{"compound": "CaCuMnSe3", "space_group": "P2_1/m, monoclinic", "method": "r²SCAN", "convex hull distance ΔE_hull [meV per atom]": 85, "atomization energy per atom [eV/atom]": 3.87, "DOS at E_F [per eV per atom]": 0.50, "Sommerfeld constant without mass enhancement [mJ/(mol K²)]": 7.08, "density ρ [g/cc]": 5.15}
{"compound": "Ta3Mn3C", "space_group": "I41md", "method": "r²SCAN", "convex hull distance ΔE_hull [meV per atom]": 20, "atomization energy per atom [eV/atom]": 6.20, "DOS at E_F [per eV per atom]": 0.37, "Sommerfeld constant without mass enhancement [mJ/(mol K²)]": 6.16, "density ρ [g/cc]": 12.21, "ΔE_f with SOC [eV/atom]": -0.323}
{"compound": "CrCo2Rh", "space_group": "I-4m2, tetragonal", "method": "r²SCAN", "convex hull distance ΔE_hull [meV per atom]": 124, "atomization energy per atom [eV/atom]": 4.55, "DOS at E_F [per eV per atom]": 0.72, "Sommerfeld constant without mass enhancement [mJ/(mol K²)]": 6.84, "density ρ [g/cc]": 9.25}
{"compound": "SrPt2Bi2", "space_group": "P4/nmm, tetragonal", "method": "r2SCAN+rVV10", "convex hull distance ΔE_hull [meV per atom]": 50, "atomization energy per atom [eV/atom]": 4.45, "DOS at E_F [per eV per atom]": 0.50, "Sommerfeld constant without mass enhancement [mJ/(mol K²)]": 5.90, "density ρ [g/cc]": 11.76, "ΔE_f with SOC [eV/atom]": -0.497}
{"compound": "VMoRh", "space_group": "P4/nmm, tetragonal", "method": "r²SCAN", "convex hull distance ΔE_hull [meV per atom]": 48, "atomization energy per atom [eV/atom]": 5.49, "DOS at E_F [per eV per atom]": 0.54, "Sommerfeld constant without mass enhancement [mJ/(mol K²)]": 3.81, "density ρ [g/cc]": 9.64}
{"compound": "Ca8Al", "space_group": "I4/mmm, tetragonal", "method": "r²SCAN", "convex hull distance ΔE_hull [meV per atom]": 68, "atomization energy per atom [eV/atom]": 2.26, "DOS at E_F [per eV per atom]": 0.70, "Sommerfeld constant without mass enhancement [mJ/(mol K²)]": 14.85, "density ρ [g/cc]": 1.71}
{"compound": "L21 TmAg2In", "method": "r²SCAN", "convex hull distance ΔE_hull [meV per atom]": 0.0, "DOS at E_F [per eV per atom]": 0.33, "Sommerfeld constant without mass enhancement [mJ/(mol K²)]": 3.08, "density ρ [g/cc]": 10.2}
{"compound": "La6Mg2CoRu", "space_group": "Fm-3m, cubic", "method": "r²SCAN", "convex hull distance ΔE_hull [meV per atom]": 64, "atomization energy per atom [eV/atom]": 3.92, "DOS at E_F [per eV per atom]": 1.11, "Sommerfeld constant without mass enhancement [mJ/(mol K²)]": 26.1, "density ρ [g/cc]": 5.33}